DFT results

HSE06 hybrid DFT run on LaLiCdAs2 [P3m1], +1.5% biaxial strain in the (0001) plane finished: electron effective mass m* = 0.56 m0